Calculated properties

| Formula | Symmetry | Theory | Result |
|---|---|---|---|
| Ge2Sb2Se2Te3 | Cm | GGA-PBE | conventional cell volume 554.6 Å³; number of formula units Z 2 |
| ZrTiPt | P4/nmm | HSE03 | cell volume V (6 atoms) 107.3 Å³; volume per atom 17.89 Å³ |
| CrIrGa | P3m1 | r²SCAN | unit cell volume 84.40 Å³; number of formula units Z 2; volume per atom 14.07 Å³ |
| BaMg4Ge2 | P42/mnm | r²SCAN+rVV10 | unit cell volume (Z = 2) 335.9 Å³ |
| HfZrRe4 | F-43m | PET-OMat-S (machine-learned potential) | volume of the conventional unit cell 420.6 Å³; number of formula units Z 4 |
| VNi5 | P-62m | vdW-DF-cx | conventional cell volume 64.12 Å³; number of formula units Z 1 |
| RuSb4 | P21/c | LAK | cell volume (Z = 2) 271.9 Å³ |
| Cs2Hg3F6 | I4/mmm | r²SCAN | volume of the unit cell (22 atoms) 515.5 Å³; volume per atom 23.43 Å³ |